Simulation summary

DFT-r2SCAN run on Ti2AlO (space group P63/mmc) finished: unit cell volume (Z = 2) = 102.4 Å³
r²SCAN+rVV10 run on CoRe2O8 (space group C2/m) finished: unit cell volume (Z = 2) = 312.2 Å³
MACE-MPA-0+D3(BJ) (machine-learned potential) run on CaCu2O2 (space group I41/amd) finished: unit cell volume = 259.4 Å³, number of atoms in the cell = 20
r²SCAN+rVV10 run on trigonal NbCoP₂ (space group P3̄m1) finished: unit cell volume (4 atoms) = 54.80 Å³
DFT-r2SCAN run on cubic Ag₃AsS₃ (space group P2₁3) finished: unit cell volume = 671.2 Å³, number of formula units Z = 4
SevenNet-l3i5 (machine-learned potential) run on orthorhombic CaIrFeGe₂ (space group F222) finished: unit cell volume (20 atoms) = 352.9 Å³
r²SCAN+rVV10 run on monoclinic NaSbP₂Se₆ (space group P2₁) finished: unit cell volume = 510.8 Å³, number of formula units Z = 2
DFT-r2SCAN run on monoclinic Zn₅S₂Se₂Te (space group C2/m) finished: unit cell volume (20 atoms) = 389.6 Å³, volume per atom = 19.48 Å³